Simulation summary

## In₂Ir₂Ca (No. 139), starting from the I4/mmm structure
MACE-MPA-0 (machine-learned potential) results
ΔE (vs. Fmmm phase): 0.000 meV/atom